Computed values

trigonal AuAg2In (No. 156)
functional: SevenNet-0 (machine-learned potential)
incompressibility: 72 GPa

tetragonal RhPtAg2Zn4 (No. 123)
functional: r²SCAN+rVV10
incompressibility: 143 GPa